Q: What does a switching path (energies and Berry phases in r²SCAN+rVV10) give for Ag<sub>2</sub>GaS<sub>2</sub>Cl (Cmc2<sub>1</sub>, orthorhombic)?
A: The intrinsic coercive field is 47.2 MV/cm.

Task: estimate the PBEsol result for Al<sub>2</sub>PAs (P3m1, trigonal) ((11-20) biaxial strain, ε = -2.4%).
Answer: lowest optical-branch frequency at the BZ center (negative for an imaginary mode) 74.50 cm^-1, average lattice thermal conductivity at room temperature 40.88 W/m-K, phonon thermal conductivity perpendicular to the c-axis at room temperature 45.30 W/m-K, lattice thermal conductivity κ<sub>L</sub> along c at room temperature 32.05 W/m-K and lattice thermal conductivity (κ<sub>xx</sub> + κ<sub>yy</sub> + κ<sub>zz</sub>)/3 at room temperature with one isotope per element 40.88 W/m-K